Simulation summary

- Sn3PtSe2S6 [R-3m]: PBEsol mean electron effective mass 0.69 m_e
- KCuMn$_{2}$S$_{3}$ [Fmmm]: PBE calculated band gap 0.87 eV
- MgV$_{2}$O$_{3}$ [P$\bar{3}$m1]: r²SCAN+rVV10 density 5.04 g/cm³, cohesive energy 5.89 eV/atom
- HfBe$_{5}$ [P6/mmm]: PBE formation energy -0.23 eV/atom